First-principles data

Within r2SCAN+rVV10, AgYBaS₃ in C2/m, monoclinic is found to have a cell volume (Z = 4) of 585.8 Å³. Within DFT-PBEsol, Sn₃NiAg₂La₃ in P6̄2m, hexagonal is found to have a unit cell volume (9 atoms) of 214.9 Å³. Within SevenNet-0+D3(BJ) (machine-learned potential), ordered Hf₀.₂₅Zr₀.₇₅F₂ in R3m, rhombohedral is found to have a volume of the conventional unit cell (hexagonal axes, 36 atoms) of 518.3 Å³. Within DFT (r2SCAN), AgPdSc in Cmcm, orthorhombic is found to have a volume of the unit cell of 209.8 Å³, a number of formula units Z of 4 and a volume per atom of 17.48 Å³.